Crystal, Space group, Functional, Result
NpBa3KS6, #167, r2SCAN+rVV10, energy separation to the next valence band of the same spin 0.27 eV
FeLiBO3, #1, r2SCAN+U, energy separation to the next valence band of the same spin 0.01 eV; absolute energy difference between the majority- and minority-spin VBMs 0.03 eV
BaMnAs2O8, #12, r2SCAN+U, energy separation to the next valence band of the same spin 0.10 eV
MoLa2CaO6, #14, r2SCAN+U, energy separation to the next valence band of the same spin 0.00 eV
CuAcKO3, #12, r2SCAN, energy separation to the next valence band of the same spin 0.00 eV
delafossite AgCrO2, R-3m, r2SCAN+U, energy separation to the next valence band of the same spin 0.00 eV
PaCuKS3, #63, r2SCAN, energy separation to the next valence band of the same spin 0.00 eV
Eu5(BO3)3Cl, C2221, r2SCAN, energy separation to the next valence band of the same spin 0.00 eV
IrNiCa2O6, #14, r2SCAN+U, energy separation to the next valence band of the same spin 0.01 eV
TlMnS2O8, #2, r2SCAN+U, energy separation to the next valence band of the same spin 0.14 eV
Cu5Cr2O18P4, #5, r2SCAN+U, energy separation to the next valence band of the same spin 0.01 eV
TcRb2Cl5F, #107, r2SCAN+rVV10, energy separation to the next valence band of the same spin 0.09 eV
Fe2KRb3O8, #164, r2SCAN+U, energy separation to the next valence band of the same spin 0.00 eV
Ni2ZnTeO6, #58, r2SCAN+U, energy separation to the next valence band of the same spin 0.00 eV
MoLaSr2O6, #14, r2SCAN+U, energy separation to the next valence band of the same spin 0.00 eV
VFeLaSrO6, #1, r2SCAN+U, energy separation to the next valence band of the same spin 0.06 eV